Crystal, Symmetry, Case, Method, Remark, Result
TiTaZrAl5, P4/mmm, -, PBEsol+DMFT, -, Sommerfeld constant 8.552 mJ/(mol K²)
WPd4, I4/m, -, r2SCAN, -, energy above hull (E_hull) 25 meV per atom; cohesive energy (E_coh) 4.94 eV per atom; DOS at EF 0.77 per eV per atom; unrenormalised electronic heat capacity coefficient 9.10 mJ/(mol K²); density 13.67 g/cm³; energy of formation including the spin-orbit interaction -0.066 eV per atom
potassium trifluoroargentate(II) (KAgF3), Pnma, -, r2SCAN, -, molar heat capacity at constant volume at 50 K 37.5 J/(mol K); molar heat capacity at constant volume at 100 K 75.5 J/(mol K); molar heat capacity at constant volume at 200 K 105.0 J/(mol K); molar heat capacity at constant volume at 298 K 114.5 J/(mol K); molar heat capacity at constant volume at 600 K 122.0 J/(mol K); molar heat capacity at constant volume at 1000 K 123.5 J/(mol K)
EuCuOTe, P4/nmm, -, r2SCAN, -, energy above hull (E_hull) 0.0 meV per atom; cohesive energy (E_coh) 4.54 eV per atom; DOS at EF 0.94 per eV per atom; unrenormalised electronic heat capacity coefficient 8.92 mJ/(mol K²); density 7.37 g/cm³; energy of formation including the spin-orbit interaction -1.752 eV per atom
amorphous hafnium niobium oxide (Hf0.61Nb0.39O2.195), -, -, r2SCAN+rVV10, a learned potential made the glass, lattice vibrational entropy at 300 K 2.38 k_B per atom; vibrational zero-point energy 69.7 meV per atom
Na3As-type sodium phosphide (Na3P), -, -, PBEsol, -, S_298.15 143.32 J/(mol K)
TiCr2B4, Immm, -, r2SCAN, -, energy above hull (E_hull) 55 meV per atom; cohesive energy (E_coh) 5.87 eV per atom; DOS at EF 0.50 per eV per atom; unrenormalised electronic heat capacity coefficient 8.19 mJ/(mol K²); density 5.43 g/cm³
Y3Cu4Ge4, Immm, -, r2SCAN, -, energy above hull (E_hull) 26 meV per atom; cohesive energy (E_coh) 4.61 eV per atom; DOS at EF 0.39 per eV per atom; unrenormalised electronic heat capacity coefficient 10.2 mJ/(mol K²); density 6.76 g/cm³
NiBi, -, -, r2SCAN, -, ΔV/V on formation from the elements -18.8 %; formation enthalpy ΔHf 4.54 kJ/mol; signed distance to the convex hull of competing phases (negative if stable) 4.6 kJ/mol; Young modulus 111 GPa; modulus of hydrostatic compression 102 GPa; polycrystalline shear modulus 42 GPa
RhNi, P4/mmm, -, PBEsol, -, S_298.15 60.72 J/(mol K)
Zn5Al7, Pmm2, -, r2SCAN, -, energy above hull (E_hull) 36 meV per atom; cohesive energy (E_coh) 2.67 eV per atom; DOS at EF 0.33 per eV per atom; unrenormalised electronic heat capacity coefficient 9.4 mJ/(mol K²); density 4.63 g/cm³
Y2RuCo, -, "(110) film, about 7 Å thick, with Pt for the outermost Co", PBEsol+DMFT, -, Sommerfeld constant 12.024 mJ/(mol K²)